N-type conduction in InGaAlSb$_{3}$ [Imm2] was studied in r2SCAN+SOC (remark: The undoped crystal's own electrons and holes change the coefficient by 10 μV/K or more up to 10¹⁸ per cm³ at 900 K, and the second set's often at heavier doping and lower temperature too. Those values hang on the gap, and on giving electrons and holes the same relaxation time. r2SCAN usually makes a gap too narrow. HSE06 gives these bands a gap of 0.72 eV), where its S (300 K, doping 1e+18 cm⁻³) equals -149 μV K⁻¹, its S (300 K, doping 1e+19 cm⁻³) equals -118 μV K⁻¹ and its S (300 K, doping 1e+20 cm⁻³) equals -96 μV K⁻¹.
Holes in Sr$_{4}$Al$_{6}$WO$_{16}$ [I$\bar{4}$3m] was studied in r2SCAN+SOC, where its S (300 K, doping 1e+18 cm⁻³) equals 581 μV K⁻¹, its S (300 K, doping 1e+19 cm⁻³) equals 384 μV K⁻¹, its S (300 K, doping 1e+20 cm⁻³) equals 196 μV K⁻¹ and its S (300 K, doping 1e+21 cm⁻³) equals 60 μV K⁻¹.
Within r2SCAN+SOC, holes in LiInSi$_{2}$O$_{6}$ pyroxene (remark: The holes are so heavy that they may hop rather than move in bands, which the calculation assumes) is found to have a S (300 K, doping 1e+18 cm⁻³) of 732 μV K⁻¹, a S (300 K, doping 1e+19 cm⁻³) of 534 μV K⁻¹, a S (300 K, doping 1e+20 cm⁻³) of 336 μV K⁻¹ and a S (300 K, doping 1e+21 cm⁻³) of 146 μV K⁻¹.
Within r2SCAN+SOC, holes in LiNbO3-type ZnSnO$_{3}$ is found to have a S (300 K, doping 1e+18 cm⁻³) of 745 μV K⁻¹, a S (300 K, doping 1e+19 cm⁻³) of 547 μV K⁻¹, a S (300 K, doping 1e+20 cm⁻³) of 351 μV K⁻¹ and a S (300 K, doping 1e+21 cm⁻³) of 168 μV K⁻¹.
Holes in half-Heusler ZrCoBi was studied in r2SCAN+SOC (remark: The undoped crystal's own electrons and holes change the coefficient by 10 μV/K or more up to 10¹⁹ per cm³ at 900 K, and the second set's often at heavier doping and lower temperature too. Those values hang on the gap, and on giving electrons and holes the same relaxation time. HSE06 gives these bands a gap of 1.24 eV), where its S (300 K, doping 1e+18 cm⁻³) equals 674 μV K⁻¹, its S (300 K, doping 1e+19 cm⁻³) equals 476 μV K⁻¹, its S (300 K, doping 1e+20 cm⁻³) equals 285 μV K⁻¹ and its S (300 K, doping 1e+21 cm⁻³) equals 135 μV K⁻¹.
Within HSE06+SOC, holes in Ba$_{2}$Si$_{5}$N$_{8}$ [Pmn2$_{1}$] is found to have a S (300 K, doping 1e+18 cm⁻³) of 675 μV K⁻¹, a S (300 K, doping 1e+19 cm⁻³) of 477 μV K⁻¹, a S (300 K, doping 1e+20 cm⁻³) of 281 μV K⁻¹ and a S (300 K, doping 1e+21 cm⁻³) of 101 μV K⁻¹.
N-type conduction in SmCuP$_{2}$ [I4/mmm] was studied in hybrid DFT (HSE06), where its S (300 K, doping 1e+18 cm⁻³) equals 0 μV K⁻¹, its S (300 K, doping 1e+19 cm⁻³) equals 0 μV K⁻¹, its S (300 K, doping 1e+20 cm⁻³) equals 1 μV K⁻¹ and its S (300 K, doping 1e+21 cm⁻³) equals 3 μV K⁻¹.
Electrons in AgGeF5 [C2/c] was studied in HSE06+SOC, where its S (300 K, doping 1e+18 cm⁻³) equals -416 μV K⁻¹, its S (300 K, doping 1e+19 cm⁻³) equals -224 μV K⁻¹ and its S (300 K, doping 1e+20 cm⁻³) equals -74 μV K⁻¹.
Within r2SCAN+SOC, holes in BaU$_{2}$O$_{7}$ [I4$_{1}$/amd] (remark: The holes are so heavy that they may hop rather than move in bands, which the calculation assumes) is found to have a S (300 K, doping 1e+18 cm⁻³) of 779 μV K⁻¹, a S (300 K, doping 1e+19 cm⁻³) of 581 μV K⁻¹, a S (300 K, doping 1e+20 cm⁻³) of 383 μV K⁻¹ and a S (300 K, doping 1e+21 cm⁻³) of 187 μV K⁻¹.
Holes in Sr2HfS4 [Pbam] was studied in r2SCAN+SOC, where its S (300 K, doping 1e+18 cm⁻³) equals 467 μV K⁻¹, its S (300 K, doping 1e+19 cm⁻³) equals 275 μV K⁻¹, its S (300 K, doping 1e+20 cm⁻³) equals 119 μV K⁻¹ and its S (300 K, doping 1e+21 cm⁻³) equals 41 μV K⁻¹.
Within HSE06+SOC, electrons in BaBi2O4 [R-3m] is found to have a S (300 K, doping 1e+18 cm⁻³) of -716 μV K⁻¹, a S (300 K, doping 1e+19 cm⁻³) of -518 μV K⁻¹, a S (300 K, doping 1e+20 cm⁻³) of -321 μV K⁻¹ and a S (300 K, doping 1e+21 cm⁻³) of -135 μV K⁻¹.
Within HSE06+SOC, holes in tetragonal Ag6CrSiO8 [#141] is found to have a S (300 K, doping 1e+18 cm⁻³) of 526 μV K⁻¹, a S (300 K, doping 1e+19 cm⁻³) of 329 μV K⁻¹, a S (300 K, doping 1e+20 cm⁻³) of 149 μV K⁻¹ and a S (300 K, doping 1e+21 cm⁻³) of 37 μV K⁻¹.